DFT results

r2SCAN+rVV10 gives ordered YAgSTe0.5Se0.5 [P1] a harmonic mean of the directional hole effective masses of 0.468 m0. DFT-r2SCAN predicts that La2Ru3 [Cmce] has a stiffness matrix element C44 of 24.1 GPa, a stiffness matrix element C55 of 37.1 GPa and a stiffness matrix element C66 of 19.0 GPa.